DFT results

When tetragonal Ni1 Te1 (space group #129) is calculated with r2SCAN+rVV10, the total magnetic moment is 0.00 μB/formula unit.